* Sn$_2$Cu$_5$S$_7$ [C2], neutral S monovacancy, S-rich growth conditions, 4c site at fractional coordinates (0.15, 0.23, 0.94): r2SCAN unrelaxed formation energy 2.65 eV, change of net moment 0.0 μB
* γ-Rh$_2$SrAs$_2$, neutral Sr monovacancy, μ_Sr at the Sr-rich limit: r2SCAN unrelaxed formation energy 2.53 eV, change of net moment 0.0 μB
* Ga$_2$Ca$_3$N$_4$ [C2/c], neutral Ca monovacancy, Wyckoff 4e, x = 0, y = 0.1, z = 0.25, calcium-rich growth conditions: r2SCAN unrelaxed formation energy 6.50 eV, change of net moment 0.0 μB
* Os$_2$YbSi$_2$ [I4/mmm], neutral Yb monovacancy, μ_Yb at the Yb-rich limit: r2SCAN unrelaxed formation energy 4.42 eV, change of net moment 0.3 μB
* cubic perovskite NbBaO$_3$ [Pm$\bar{3}$m], neutral O monovacancy, μ_O at the O-rich limit: r2SCAN unrelaxed formation energy 6.82 eV, change of net moment 0.0 μB
* theta-Ga$_2$Cu [P4/mmm], neutral Ga monovacancy, μ_Ga at the Ga-rich limit: r2SCAN unrelaxed formation energy 1.11 eV, change of net moment 0.0 μB
* Ca$_3$SiO [Imma], neutral Ca monovacancy, 8g (0.25, 0.52, 0.25), calcium-rich growth: r2SCAN unrelaxed formation energy 2.79 eV, change of net moment 0.0 μB
* Ir$_3$MnCa$_2$Ge$_4$ [P$\bar{4}$m2], neutral Mn monovacancy, μ_Mn at the Mn-rich limit: r2SCAN unrelaxed formation energy 1.52 eV, change of net moment 2.9 μB
* SnIn$_4$S$_4$ [Pa$\bar{3}$], neutral In monovacancy, 24d site (0.03, 0.57, 0.73), In-rich conditions: r²SCAN+rVV10 unrelaxed formation energy 4.73 eV
* proustite Ag$_3$AsS$_3$, neutral Ag monovacancy, μ_Ag at the Ag-rich limit: r2SCAN unrelaxed formation energy 0.53 eV
* InLaO$_3$ [P6$_3$cm], neutral La monovacancy, under La-rich growth conditions, 2a site at x = 0, y = 0, z = 0: r2SCAN unrelaxed formation energy 15.74 eV, change of net moment 1 μB
* Ga$_2$NiSc [Cmcm], neutral Sc monovacancy, μ_Sc at the Sc-rich limit: r2SCAN unrelaxed formation energy 3.57 eV, change of net moment 0.0 μB